First-principles data

| formula | space group | method | enthalpy of formation [eV per atom] |
|---|---|---|---|
| GaNOZn | Pmc21, No. 26 | GGA-PBEsol | -1.0 |